At the RPBE level, CaBe2P2 in P-3m1 (compare: elements) shows an Eg (RPBE) of 0.83 eV. According to RPBE, LiMg3Ti2B12 in P6mm, No. 183 (compare: mixture) has an Eg (RPBE) of 0.00 eV.